formula, symmetry, system, method, remark, result
tetragonal AgNi4La2As3, P-4m2, -, DFT-r2SCAN, -, E_hull 78 meV/atom; crystal binding energy relative to isolated atoms 4.55 eV atom⁻¹; DOS(EF) 0.47 per eV per atom; bare electronic specific heat coefficient γ 11.2 mJ/(mol K²); crystal density 8.13 g/cm^3
cubic InNiDy4, F-43m, -, PBEsol+DMFT at 600 K with a fixed double counting, 4f levels left out, magnetic-ion share of the DMFT DOS at the gap edge where that share is smaller (0 if gapless or if a wide band sets the gap) 0.00 %; electronic heat capacity coefficient by DMFT 14.16 mJ/(mol K²)
tetragonal SnZnNa2Se4, I-42m, -, "a learned potential, harmonic, on a structure that the potential relaxed and DFT didn't", -, MLIP ratio of the top to the bottom of the first phonon gap (1 if gapless) 1.04; vibrational zero-point energy calculated with a machine learning force field 24.2 meV/atom; vibrational entropy at 298 K from a machine-learning potential 323.2 J/(mol K)
ScCo4B4, P42/nmc, -, DFT-r2SCAN, -, E_hull 3 meV/atom; crystal binding energy relative to isolated atoms 5.74 eV atom⁻¹; DOS(EF) 0.32 per eV per atom; bare electronic specific heat coefficient γ 6.75 mJ/(mol K²); crystal density 6.54 g/cm^3
rhombohedral MoTa4(0001), R-3m, 14.1-Å-thick slab, PBEsol+DMFT, -, linear specific heat coefficient γ 15.645 mJ/(mol K²)
monoclinic Ta2Te3, C2/m, -, r²SCAN+rVV10, -, entropy of lattice vibrations at 50 K 28.0 J/(mol K); entropy of lattice vibrations at 100 K 79.0 J/(mol K); entropy of lattice vibrations at 200 K 153.0 J/(mol K); entropy of lattice vibrations at 298 K 200.0 J/(mol K); entropy of lattice vibrations at 600 K 285.5 J/(mol K); entropy of lattice vibrations at 1000 K 349.0 J/(mol K)
rhombohedral ZnPdMgSr, R3m, -, DFT-r2SCAN, -, E_hull 27 meV/atom; crystal binding energy relative to isolated atoms 2.72 eV atom⁻¹; DOS(EF) 0.51 per eV per atom; bare electronic specific heat coefficient γ 4.80 mJ/(mol K²); crystal density 4.81 g/cm^3
BaPt2SnBi, P21/m, -, r²SCAN+rVV10, -, E_hull 0.0 meV/atom; crystal binding energy relative to isolated atoms 4.89 eV atom⁻¹; DOS(EF) 0.44 per eV per atom; bare electronic specific heat coefficient γ 5.15 mJ/(mol K²); crystal density 11.41 g/cm^3; formation energy per atom including spin-orbit coupling -0.743 eV atom⁻¹
orthorhombic Sc2Cu2Ba4O9, Fmmm, -, DFT-r2SCAN, -, heat capacity at constant volume (50 K) 87 J/(mol K); heat capacity at constant volume (100 K) 197 J/(mol K); heat capacity at constant volume (200 K) 309 J/(mol K); heat capacity at constant volume (298 K) 359 J/(mol K); heat capacity at constant volume (600 K) 405 J/(mol K); heat capacity at constant volume (1000 K) 416 J/(mol K)
rhombohedral Bi6RuO12, R-3, -, PBEsol+DMFT, -, linear specific heat coefficient γ 44.74 mJ/(mol K²)
orthorhombic ordered SrIn0.75Ga0.25, Pmm2, -, DFT-r2SCAN, -, E_hull 23 meV/atom; crystal binding energy relative to isolated atoms 2.68 eV atom⁻¹; DOS(EF) 0.52 per eV per atom; bare electronic specific heat coefficient γ 2.42 mJ/(mol K²); crystal density 4.63 g/cm^3
triclinic ordered V6Mo0.5W0.5, P-1, -, PBEsol+DMFT, -, linear specific heat coefficient γ 32.256 mJ/(mol K²)